First-principles data

When RbAg(SO4)2 (C2/m) is calculated with r²SCAN shifted to the HSE06 gap, the refractive index in the long-wavelength limit is 2.16, the high-frequency dielectric constant is 4.65, the RI at 589 nm is 3.20, the birefringence in the long-wavelength limit is 0.750, the double refraction for 589 nm light is 3.272 and the E_onset (direct absorption, α = 1/μm) is 1.72 eV.

When LiTl2VCl5 (Cmc21) is calculated with r²SCAN+U+rVV10, the net magnetization is 0.16 T.

When Zn3MnSe4 (I-42m) is calculated with r²SCAN, the Pugh's ratio B/G is 2.48, the longitudinal sound velocity is 4.34 km s⁻¹, the shear sound velocity is 2.23 km s⁻¹, the average acoustic velocity is 2.49 km s⁻¹, the Debye temperature is 260 K and the lower limit of lattice thermal conductivity is 0.60 W m⁻¹ K⁻¹.

We ran RPA@r²SCAN on Pd5Al (C2/m) and found that its ΔH_f is -0.5 eV atom⁻¹.

We ran r²SCAN and PBEsol+U on La2Fe2S5 (Cmc21) and found that its elastic constant C44 is 27.3 GPa, its elastic constant C55 is 35.5 GPa and its elastic constant C66 is 36.2 GPa.

We ran r²SCAN on TaPd6Pt (I4/mmm) and found that its ε_1 at 633 nm is -8.6 and its ε″(633 nm) is 31.

When Se-S-As glass (44 at.% S and 5 at.% As, balance Se) is calculated with r²SCAN+rVV10 (remark: a learned potential made the glass; this method failed its lab check; its conductivities tend to be low), the diffuson thermal conductivity (Allen-Feldman) at 300 K is 0.131 W m⁻¹ K⁻¹ and the thermal diffusivity coefficient at 300 K is 0.101 mm²/s.

When La2Zn15Al2 (R-3m) is calculated with r²SCAN, the plasma frequency is 4.01 eV, the Fermi velocity v_F (rms) is 7.14 ×10⁵ m/s, the electrical resistivity times electron MFP is 23.3 ×10⁻¹⁶ Ω m², the lowest plasma frequency ω_p is 3.79 eV, the largest principal value of ω_p is 4.40 eV and the ρλ along the most favorable axis is 20.3 ×10⁻¹⁶ Ω m².